DFT results

Cu₄Rh₂Ca (space group I4/mmm)
functional: r²SCAN
resistivity–mean free path product along the worst axis: 13.0 ×10⁻¹⁶ Ω m²
current spin polarization: 11 %

Ag₂IrMg₂ (space group I4/mmm)
functional: r²SCAN
resistivity–mean free path product along the worst axis: 13.0 ×10⁻¹⁶ Ω m²

CrN (space group P-6m2)
functional: r²SCAN
resistivity–mean free path product along the worst axis: 28.5 ×10⁻¹⁶ Ω m²

Sr2Pt6SbAs (space group Pmmn)
functional: r²SCAN
resistivity–mean free path product along the worst axis: 23.8 ×10⁻¹⁶ Ω m²

GaV₄Ti (space group Cmmm)
functional: r²SCAN
resistivity–mean free path product along the worst axis: 27.2 ×10⁻¹⁶ Ω m²

Fe₈ZrY₃ (space group R3m)
functional: r²SCAN
resistivity–mean free path product along the worst axis: 23.4 ×10⁻¹⁶ Ω m²
current spin polarization: 62 %

Fe₇La₃B₂ (space group R3̄m)
functional: r²SCAN
resistivity–mean free path product along the worst axis: 36.5 ×10⁻¹⁶ Ω m²

Ca₄SbAs₂ (space group I4̄2d)
functional: r²SCAN+rVV10
resistivity–mean free path product along the worst axis: 33.8 ×10⁻¹⁶ Ω m²

TaTiB₄ (space group P6/mmm)
functional: r²SCAN
resistivity–mean free path product along the worst axis: 8.64 ×10⁻¹⁶ Ω m²

CrB-type AlZr (space group Cmcm)
functional: r²SCAN
resistivity–mean free path product along the worst axis: 22.2 ×10⁻¹⁶ Ω m²

Zr3SnN2 (space group P63/mmc)
functional: r²SCAN
resistivity–mean free path product along the worst axis: 24.4 ×10⁻¹⁶ Ω m²

Al₄Au₃NiLa₂ (space group P4̄m2)
functional: r²SCAN
resistivity–mean free path product along the worst axis: 31.9 ×10⁻¹⁶ Ω m²

Zr3RhC (space group Cmcm)
functional: r²SCAN
resistivity–mean free path product along the worst axis: 26.3 ×10⁻¹⁶ Ω m²

HfScB₄ (space group P6/mmm)
functional: r²SCAN
resistivity–mean free path product along the worst axis: 12.8 ×10⁻¹⁶ Ω m²

Sr2Au5Sb3 (space group Ibam)
functional: r²SCAN+rVV10
resistivity–mean free path product along the worst axis: 35.6 ×10⁻¹⁶ Ω m²

Ir₅NiHf₆ (space group Immm)
functional: r²SCAN
resistivity–mean free path product along the worst axis: 21.6 ×10⁻¹⁶ Ω m²

Ruddlesden-Popper Fe₂Sr₃O₇
functional: r²SCAN+U
resistivity–mean free path product along the worst axis: 393 ×10⁻¹⁶ Ω m²
current spin polarization: 100 %

Cu6NbWTe8 (space group P-4m2)
functional: r²SCAN+rVV10
resistivity–mean free path product along the worst axis: 95.2 ×10⁻¹⁶ Ω m²
current spin polarization: 81 %

Fe₂CaAsP (space group I4mm)
functional: r²SCAN
resistivity–mean free path product along the worst axis: 93.7 ×10⁻¹⁶ Ω m²

CuPdY₂ (space group P2₁/m)
functional: r²SCAN
resistivity–mean free path product along the worst axis: 27.6 ×10⁻¹⁶ Ω m²

RuCaB (space group P6̄m2)
functional: r²SCAN
resistivity–mean free path product along the worst axis: 35.6 ×10⁻¹⁶ Ω m²

SnMg₂La (space group P4/mmm)
functional: r²SCAN
resistivity–mean free path product along the worst axis: 19.1 ×10⁻¹⁶ Ω m²

vanadium arsenide (space group Cmcm)
functional: r²SCAN
resistivity–mean free path product along the worst axis: 39.9 ×10⁻¹⁶ Ω m²

Pd4AgTe (space group P21/m)
functional: r²SCAN
resistivity–mean free path product along the worst axis: 24.8 ×10⁻¹⁶ Ω m²